Calculated properties

According to r2SCAN, BaEuAg₂P₂ [P3̄m1] has an E_above_hull of 1 meV/atom, a cohesive energy (E_coh) of 3.68 eV/atom, a density of states at the Fermi level of 0.11 per eV per atom, an unrenormalised electronic heat capacity coefficient of 1.50 mJ/(mol K²) and a calculated density of 6.52 g/cm3. At the PET-MAD, harmonic, on a structure that the potential relaxed and DFT didn't level, ScZr3N5 [Cmcm] shows an upper edge divided by lower edge of the lowest-frequency gap in the phonon spectrum computed with a machine-learning force field (1 without a gap) of 1, a MLIP zero-point energy E_ZPE of 67.8 meV/atom and a MLIP vibrational entropy S_vib at 298 K of 158.4 J/(mol K). At the PBEsol+DMFT level, PdV₂S₂Se₄ [C2/m] shows a Sommerfeld coefficient γ of 7.110 mJ/(mol K²). At the r2SCAN level, CoPd₂Te₂ [Ibam] shows a heat capacity at constant volume (50 K) of 49.5 J/(mol K), a heat capacity at constant volume (100 K) of 90.5 J/(mol K), a heat capacity at constant volume (200 K) of 113.5 J/(mol K), a heat capacity at constant volume (298 K) of 119.5 J/(mol K), a heat capacity at constant volume (600 K) of 123.5 J/(mol K) and a heat capacity at constant volume (1000 K) of 124.0 J/(mol K).